formula & functional & remark & result \\
\hline
amorphous Ta$_{20}$Ti$_{60}$Zr$_{20}$ & r²SCAN & a learned potential made the glass; some cells are partly ordered; this method failed its lab check & thermal conductivity κ at 600 K 9.87 W m⁻¹ K⁻¹ \\
amorphous Mg$_{70}$Zn$_{30}$ & r²SCAN & a learned potential made the glass; some cells are partly ordered; this method failed its lab check & thermal conductivity κ at 100 K 5.33 W m⁻¹ K⁻¹; thermal conductivity κ at 150 K 7.95 W m⁻¹ K⁻¹; thermal conductivity κ at 200 K 10.6 W m⁻¹ K⁻¹; thermal conductivity κ at 250 K 13.3 W m⁻¹ K⁻¹; thermal conductivity κ at 400 K 21.6 W m⁻¹ K⁻¹; thermal conductivity κ at 500 K 27.2 W m⁻¹ K⁻¹ \\
amorphous Zr$_{59}$Ti$_{16}$B$_{25}$ (at.%) & r²SCAN & a learned potential made the glass; this method failed its lab check & thermal conductivity κ at 100 K 1.75 W m⁻¹ K⁻¹; thermal conductivity κ at 150 K 2.47 W m⁻¹ K⁻¹; thermal conductivity κ at 200 K 3.15 W m⁻¹ K⁻¹; thermal conductivity κ at 250 K 3.82 W m⁻¹ K⁻¹; thermal conductivity κ at 400 K 5.85 W m⁻¹ K⁻¹; thermal conductivity κ at 500 K 7.24 W m⁻¹ K⁻¹ \\
amorphous Mg$_{56}$Cu$_{23}$P$_{21}$ (at.%) & r²SCAN & a learned potential made the glass; the alloy has partly unmixed; this method failed its lab check & thermal conductivity κ at 600 K 4.40 W m⁻¹ K⁻¹ \\
amorphous Al$_{30}$Ca$_{60}$Ga$_{10}$ & r²SCAN & a learned potential made the glass; this method failed its lab check & thermal conductivity κ at 100 K 1.29 W m⁻¹ K⁻¹; thermal conductivity κ at 150 K 1.81 W m⁻¹ K⁻¹; thermal conductivity κ at 200 K 2.31 W m⁻¹ K⁻¹; thermal conductivity κ at 250 K 2.81 W m⁻¹ K⁻¹; thermal conductivity κ at 400 K 4.30 W m⁻¹ K⁻¹; thermal conductivity κ at 500 K 5.32 W m⁻¹ K⁻¹ \\